Calculated properties

At the r2SCAN+rVV10 level, Rb2HgSe (Fm-3m) shows an electron density of states mass of 1.9 m_e, an effective density of conduction states at 300 K of 6.4e+19 per cm³, a distance to the next conduction band of 1.10 eV, a hole mass of 1.0 m_e, a hole density of states mass of 3.6 m_e and an effective density of valence states at 300 K of 1.7e+20 per cm³.
At the r²SCAN level, trilithium heptaphosphide (P2_12_12_1) shows an electron density of states mass of 2.6 m_e, an effective density of conduction states at 300 K of 1e+20 per cm³, a distance to the next conduction band of 0.00 eV, a hole mass of 1.8 m_e, a hole density of states mass of 2.0 m_e and an effective density of valence states at 300 K of 7e+19 per cm³.
At the r2SCAN+rVV10 level, CsRbB2Br8 (P-3) shows an electron density of states mass of 0.49 m_e, an effective density of conduction states at 300 K of 8.7e+18 per cm³, a distance to the next conduction band of 0.16 eV, a hole mass of 6.6 m_e, a hole density of states mass of 9.5 m_e and an effective density of valence states at 300 K of 7.3e+20 per cm³.
At the r2SCAN+U level, Sr2CoNbO6 (Fm-3m) shows an electron density of states mass of 4.8 m_e, an effective density of conduction states at 300 K of 2.7e+20 per cm³, a distance to the next conduction band of 0.00 eV, a hole mass of 3.9 m_e, a hole density of states mass of 17 m_e and an effective density of valence states at 300 K of 1.7e+21 per cm³.